Within DFT (r2SCAN), tetragonal MgBeSi2As4 [I-4] is found to have a unit cell volume (Z = 2) of 338.4 Å³ and a volume per atom of 21.15 Å³.